compound & space group & functional & colour CIELAB (L*) & colour CIELAB (a*) & colour CIELAB (b*) & colour CIELAB (C*) \\
\hline
La3Rh2Ge7 & Cmmm & r²SCAN & 78 & -1 & 2 & 3 \\
AlGa$_6$Mg$_3$ & Immm & r²SCAN & 91 & 0.00 & -2 & 2 \\
Ca$_7$N$_2$Tl$_3$ & Cmmm & r²SCAN & 69 & -2 & 1 & 2 \\
triiron tetraselenide (Fe$_3$Se$_4$) & C2/m & r²SCAN & 72 & -1 & 8 & 9 \\
PdPt$_2$Y$_2$ & P4/mbm & r²SCAN & 76 & 0.00 & 1 & 1 \\
Au$_4$LaSi$_2$ & Cmmm & r²SCAN & 77 & -2 & 1 & 2 \\
Y3Rh7Si4 & C2/m & r²SCAN & 79 & 0.00 & 1 & 1 \\
HfLaZn$_{17}$ & R3m & r²SCAN & 83 & 1 & -4 & 4 \\
As$_3$P$_2$SbY$_6$ & C2/m & r²SCAN & 66 & 1 & 0.00 & 1 \\
AuBaCa$_2$Sr & P4/mmm & r²SCAN & 76 & 8 & -3 & 9 \\
Ti4GaGe7 & I-4m2 & r²SCAN & 79 & -1 & 0.00 & 1 \\
CoIrO$_8$Sc$_2$ & Cmmm & r2SCAN+U & 65 & 4 & 6 & 7 \\
AuInSn2 & Cmcm & r²SCAN & 91 & 0.00 & 0.00 & 0.00 \\
B$_7$CoSc$_3$ & Cmcm & r²SCAN & 71 & 2 & -2 & 3 \\
SrYSi3 & Cmcm & r²SCAN & 77 & 1 & 7 & 7 \\
Ti6C2O & P42/mnm & r²SCAN & 74 & 0.00 & 0.00 & 0.00 \\